Compound, Symmetry, Theory, Bulk modulus B [GPa]
CsPbPO4, "Pnma, no. 62", r2SCAN, 28